Simulation summary

Task: estimate the r2SCAN result for VMoC in P3m1.
Answer: absorption of a small sphere in water (400 to 700 nm) 10 μm²/μm³ and absorption of a small sphere in water (700 to 1350 nm) 4.1 μm²/μm³